r2SCAN+rVV10 predicts that Cs2HfBr4F2 (space group #139) has a VB1–VB2 splitting of 0.23 eV.
HSE06 hybrid DFT gives the AgCuCdSiS4 (001) surface (space group #82) (terminated by Cu (out of AgCu), with 2 S beneath, from the bulk band edges) a conduction band minimum below the vacuum level of 3.70 eV.
r2SCAN+rVV10 gives C3H5KO4 (space group #14) an elastic shear modulus of 10.4 GPa, a Young's modulus E of 27.2 GPa, a Poisson's ratio (μ) of 0.31, a ρ_calc of 1.91 g/cm^3, an incompressibility K of 22.7 GPa and a universal elastic anisotropy (AU) of 0.63.
r2SCAN meta-GGA gives CaYCuSe2S (space group #63) a nearest-neighbour Cu–S distance of 2.37 Å, a nearest-neighbour Cu–Se distance of 2.44 Å, a nearest-neighbour Y–S distance of 2.78 Å and a nearest-neighbour Ca–S distance of 2.89 Å.
r2SCAN meta-GGA predicts that Li2Cd2O3 (space group C2/m) has a ΔHf of -1.51 eV/atom.
r2SCAN meta-GGA predicts that La2CoZnN (space group #123) has a net spin moment of 0.33 μB/atom.
HSE06 hybrid DFT predicts that ordered CuZn0.5Cd0.5GaS3 (space group #1) (-2.4% biaxial strain in the (001) plane) has a conduction-band effective mass of 0.20 m_0.
r2SCAN meta-GGA predicts that Sc2S3 (scandium(III) sulfide) (space group #167) has a rate of change of the band gap with pressure of -11.8 meV/GPa, a computed bandgap volume deformation potential αV of 1.04 eV, a computed volume deformation potential of the minimum direct band gap of 0.88 eV and an incompressibility K of 87.9 GPa.